| compound | space group | case | theory | result |
|---|---|---|---|---|
| rhombohedral In7Te10 | #155 | T = 300 K | r2SCAN+rVV10 | cubic forces at classical thermal displacements percent of harmonic 20; four phonon percent of heat carrying phonons scattering 24; tunnelling percent of conductivity 16 |
| Sr2NiRhGe2 | Ibam | - | r2SCAN+rVV10 | states at the Fermi level per eV per atom of its element (Sr 4d) 0.43; states at the Fermi level per eV per atom of its element (Ni 3d) 0.56; states at the Fermi level per eV per atom of its element (Rh 4d) 0.31; states at the Fermi level per eV per atom of its element (Ge 4s) 0.040; states at the Fermi level per eV per atom of its element (Ge 4p) 0.33 |